Computed values

1. CaIr2GaAs (P4/nmm): r2SCAN reflectance dip wavelength 550 nm, reflectance at the local minimum of the reflection spectrum 46 %
2. MnZn2 (I4/mmm): r2SCAN reflectance dip wavelength 400 nm, reflectance at the local minimum of the reflection spectrum 46 %
3. IrB$_3$ (P6$_3$/mmc, No. 194): r2SCAN reflectance dip wavelength 420 nm, reflectance at the local minimum of the reflection spectrum 29 %
4. PbAgEr (P$\bar{6}$2m, No. 189): r2SCAN reflectance dip wavelength 660 nm, reflectance at the local minimum of the reflection spectrum 49 %
5. ZnRhSr (P4/nmm, No. 129): r2SCAN reflectance dip wavelength 650 nm, reflectance at the local minimum of the reflection spectrum 40 %
6. TaNb5C6 (C2/m): r2SCAN reflectance dip wavelength 450 nm, reflectance at the local minimum of the reflection spectrum 32 %
7. Rh$_2$NbMg (I4/mmm, No. 139): r2SCAN reflectance dip wavelength 520 nm, reflectance at the local minimum of the reflection spectrum 49 %
8. Sn$_2$In$_3$PdSr$_3$ (P$\bar{6}$2m, No. 189): r2SCAN reflectance dip wavelength 480 nm, reflectance at the local minimum of the reflection spectrum 49 %
9. DySe$_2$ (P4/nmm, No. 129): r2SCAN reflectance dip wavelength 480 nm, reflectance at the local minimum of the reflection spectrum 16 %
10. PdCa$_2$Si$_2$ (P4/mbm, No. 127): r2SCAN reflectance dip wavelength 520 nm, reflectance at the local minimum of the reflection spectrum 46 %
11. AuRh$_2$Ta (Pmmn, No. 59): r2SCAN reflectance dip wavelength 440 nm, reflectance at the local minimum of the reflection spectrum 53 %
12. InCaLi$_2$ (Fm$\bar{3}$m, No. 225): r2SCAN reflectance dip wavelength 440 nm, reflectance at the local minimum of the reflection spectrum 42 %
13. Ca2Tl2N (P-3m1): r2SCAN reflectance dip wavelength 600 nm, reflectance at the local minimum of the reflection spectrum 55 %
14. In$_4$HfMg$_3$ (I4/mmm, No. 139): r2SCAN reflectance dip wavelength 660 nm, reflectance at the local minimum of the reflection spectrum 65 %
15. B2 MgLi: r2SCAN reflectance dip wavelength 720 nm, reflectance at the local minimum of the reflection spectrum 63 %
16. Ga$_4$IrRh$_2$Ba (R$\bar{3}$m, No. 166): r2SCAN reflectance dip wavelength 400 nm, reflectance at the local minimum of the reflection spectrum 40 %